DFT results

r2SCAN+SOC run on CrKRbO3 (space group P-1, #2) finished: magneto-crystalline anisotropy energy E_MCA = 0.016 meV per magnetic atom, spin magnetization = 0.24 T